Computed values

## Ta2WTe6 in C2/m
r²SCAN+rVV10 results
energy above hull: 34 meV/atom
cohesive energy: 4.74 eV/atom
states at Fermi level: 0.27 per eV per atom
unenhanced Sommerfeld coefficient: 5.76 mJ/(mol K²)
density: 8.99 g/cm³
formation energy with spin-orbit coupling: -0.282 eV/atom

## AlAg6Mg5 in Immm, orthorhombic
DFT (r2SCAN) results
energy above hull: 0.0 meV/atom
cohesive energy: 2.64 eV/atom
states at Fermi level: 0.26 per eV per atom
unenhanced Sommerfeld coefficient: 7.2 mJ/(mol K²)
density: 6.25 g/cm³

## Sn2GaMg3 in Cmmm, orthorhombic
DFT (r2SCAN) results
energy above hull: 119 meV/atom
cohesive energy: 2.50 eV/atom
states at Fermi level: 0.33 per eV per atom
unenhanced Sommerfeld coefficient: 4.74 mJ/(mol K²)
density: 4.81 g/cm³
formation energy with spin-orbit coupling: -0.082 eV/atom

## TaAu2Zn in P4/mmm
DFT (r2SCAN) results
energy above hull: 58 meV/atom
cohesive energy: 4.20 eV/atom
states at Fermi level: 0.62 per eV per atom
unenhanced Sommerfeld coefficient: 5.88 mJ/(mol K²)
density: 16.13 g/cm³
formation energy with spin-orbit coupling: -0.156 eV/atom

## a-Sb0.05Te0.22S0.73
r²SCAN+rVV10 results
remark: a learned potential made the glass
vibrational entropy at 300 K: 4.47 k_B per atom
zero-point energy: 35.1 meV/atom

## BaAg in Pnma
DFT (r2SCAN) results
vibrational entropy (50 K): 27.4 J/(mol K)
vibrational entropy (100 K): 56.6 J/(mol K)
vibrational entropy (200 K): 89.8 J/(mol K)
vibrational entropy (298 K): 109.4 J/(mol K)
vibrational entropy (600 K): 144.2 J/(mol K)
vibrational entropy (1000 K): 169.6 J/(mol K)

## Zr2FeIn in P4/mmm
PBEsol+DMFT results
electronic heat capacity coefficient γ: 19.992 mJ/(mol K²)

## K2YbNb6Cl18 in R-3
DFT (r2SCAN) results
energy above hull: 0.0 meV/atom
cohesive energy: 4.24 eV/atom
states at Fermi level: 0.41 per eV per atom
unenhanced Sommerfeld coefficient: 26.2 mJ/(mol K²)
density: 3.72 g/cm³

## Pd2CaGeSi in P4/nmm, tetragonal
DFT (r2SCAN) results
energy above hull: 35 meV/atom
cohesive energy: 4.50 eV/atom
states at Fermi level: 0.45 per eV per atom
unenhanced Sommerfeld coefficient: 5.25 mJ/(mol K²)
density: 6.49 g/cm³

## zinc blende MgO
PET-OMAD-S (machine-learned potential) results
mean linear thermal expansion coefficient at 300 K: 5.338 10⁻⁶/K
mean Grüneisen parameter at 300 K: 0.747
heat capacity at constant pressure at 300 K: 36.90 J/(mol K)
entropy at 298.15 K: 30.42 J/(mol K)
experiment: MgO (Fm-3m): linear thermal expansion coefficient = 14 10⁻⁶/K (ceramic, mean), Grüneisen parameter = 1.52 (thermodynamic properties analysis), standard entropy = 6.4 cal/(mol K) (298 K, low-temperature heat capacity); MgO (periclase, Fm-3m): heat capacity = 37.15 J/(mol K) (298 K)

## Ga2Cu4MgSc in P4/mmm, tetragonal
DFT (r2SCAN) results
energy above hull: 80 meV/atom
cohesive energy: 3.62 eV/atom
states at Fermi level: 0.26 per eV per atom
unenhanced Sommerfeld coefficient: 4.96 mJ/(mol K²)
density: 6.79 g/cm³

## Y4PtGe8 in Pmm2
DFT (r2SCAN) results
energy above hull: 61 meV/atom
cohesive energy: 4.80 eV/atom
states at Fermi level: 0.33 per eV per atom
unenhanced Sommerfeld coefficient: 10.0 mJ/(mol K²)
density: 6.92 g/cm³
formation energy with spin-orbit coupling: -0.707 eV/atom

## InHf3N4 in Pm-3m, cubic
DFT (r2SCAN) results
mean linear thermal expansion coefficient at 300 K: 7.379 10⁻⁶/K
mean Grüneisen parameter at 300 K: 1.859
heat capacity at constant pressure at 300 K: 167.44 J/(mol K)
entropy at 298.15 K: 195.44 J/(mol K)

## MgIn2Bi in P4/mmm
r²SCAN+rVV10 results
energy above hull: 92 meV/atom
cohesive energy: 2.46 eV/atom
states at Fermi level: 0.36 per eV per atom
unenhanced Sommerfeld coefficient: 3.36 mJ/(mol K²)
density: 7.34 g/cm³
formation energy with spin-orbit coupling: -0.038 eV/atom

## rock-salt PbSe in Fm-3m, element: Pb
r²SCAN+rVV10, harmonic, at constant volume results
harmonic heat capacity at 298 K by r2SCAN: 49.2 J/(mol K)
experiment: heat capacity = 50.2 J/(mol K)

## Ga2PdPt3Y2 in P3m1, trigonal
PBEsol+DMFT results
electronic heat capacity coefficient γ: 9.280 mJ/(mol K²)

## Pt2MoTa in Pmmm, orthorhombic
PBEsol+DMFT results
electronic heat capacity coefficient γ: 8.712 mJ/(mol K²)

## MgRuSbO6 in P42nm
DFT (r2SCAN) results
isochoric heat capacity (50 K): 13.5 J/(mol K)
isochoric heat capacity (100 K): 52.2 J/(mol K)
isochoric heat capacity (200 K): 121.5 J/(mol K)
isochoric heat capacity (298 K): 162.0 J/(mol K)
isochoric heat capacity (600 K): 205.2 J/(mol K)
isochoric heat capacity (1000 K): 216.9 J/(mol K)

## Cu4Sr3As4 in P-3m1, trigonal
DFT (r2SCAN) results
energy above hull: 46 meV/atom
cohesive energy: 3.70 eV/atom
states at Fermi level: 0.42 per eV per atom
unenhanced Sommerfeld coefficient: 10.8 mJ/(mol K²)
density: 5.72 g/cm³

## Al4NiCoRh2 in P4mm, tetragonal
PBEsol+DMFT results
electronic heat capacity coefficient γ: 15.368 mJ/(mol K²)

## Al2AgIr2CoTi2 in P-4m2, tetragonal
DFT (r2SCAN) results
energy above hull: 100 meV/atom
cohesive energy: 5.51 eV/atom
states at Fermi level: 0.56 per eV per atom
unenhanced Sommerfeld coefficient: 10.56 mJ/(mol K²)
density: 10.13 g/cm³
formation energy with spin-orbit coupling: -0.706 eV/atom

## Ni3PdCo in Cm, monoclinic
PBEsol+DMFT results
electronic heat capacity coefficient γ: 85.55 mJ/(mol K²)

## AuCu4Pd in F-43m, cubic
DFT (r2SCAN) results
energy above hull: 68 meV/atom
cohesive energy: 3.88 eV/atom
states at Fermi level: 0.48 per eV per atom
unenhanced Sommerfeld coefficient: 6.84 mJ/(mol K²)
density: 11.84 g/cm³
formation energy with spin-orbit coupling: -0.034 eV/atom

## GaNiNd3S7 in P6_3, hexagonal
DFT (r2SCAN) results
isochoric heat capacity (50 K): 76 J/(mol K)
isochoric heat capacity (100 K): 168 J/(mol K)
isochoric heat capacity (200 K): 250 J/(mol K)
isochoric heat capacity (298 K): 275 J/(mol K)
isochoric heat capacity (600 K): 293 J/(mol K)
isochoric heat capacity (1000 K): 296 J/(mol K)

## ZnCaGe2O6 in C2/c, monoclinic
DFT (r2SCAN) results
isochoric heat capacity (50 K): 30 J/(mol K)
isochoric heat capacity (100 K): 80 J/(mol K)
isochoric heat capacity (200 K): 148 J/(mol K)
isochoric heat capacity (298 K): 185 J/(mol K)
isochoric heat capacity (600 K): 228 J/(mol K)
isochoric heat capacity (1000 K): 241 J/(mol K)

## Sr2CdC3N6 in C2/m
DFT (r2SCAN) results
mean linear thermal expansion coefficient at 300 K: 8.794 10⁻⁶/K
mean Grüneisen parameter at 300 K: 0.962
heat capacity at constant pressure at 300 K: 211.1 J/(mol K)
entropy at 298.15 K: 258.8 J/(mol K)

## Pd2Ga3 in P63/mmc, on the lattice of Pd2Sn3
PBEsol+DMFT results
electronic heat capacity coefficient γ: 4.515 mJ/(mol K²)

## ZnNi3Nb2 in Fmmm, orthorhombic
DFT (r2SCAN) results
energy above hull: 64 meV/atom
cohesive energy: 4.90 eV/atom
states at Fermi level: 0.66 per eV per atom
unenhanced Sommerfeld coefficient: 9.36 mJ/(mol K²)
density: 8.95 g/cm³

## MnK2O4 in Pnma, orthorhombic
r²SCAN+U results
isochoric heat capacity (50 K): 48.3 J/(mol K)
isochoric heat capacity (100 K): 87.5 J/(mol K)
isochoric heat capacity (200 K): 121.8 J/(mol K)
isochoric heat capacity (298 K): 138.6 J/(mol K)
isochoric heat capacity (600 K): 161.7 J/(mol K)
isochoric heat capacity (1000 K): 169.4 J/(mol K)

## a-Ge0.28As0.29Se0.43
r²SCAN+rVV10 results
remark: a learned potential made the glass
vibrational entropy at 300 K: 4.67 k_B per atom
zero-point energy: 28.4 meV/atom

## Cu5Sb in Cmmm
DFT (r2SCAN) results
energy above hull: 83 meV/atom
cohesive energy: 3.59 eV/atom
states at Fermi level: 0.29 per eV per atom
unenhanced Sommerfeld coefficient: 4.14 mJ/(mol K²)
density: 9.11 g/cm³
formation energy with spin-orbit coupling: 0.085 eV/atom
experiment: Cu5Sb (horsfordite): density = 8.81 g/cm³

## D019 Mg3Y in P6_3/mmc, hexagonal
PET-OMAD-S (machine-learned potential) results
entropy at 298.15 K: 131.32 J/(mol K)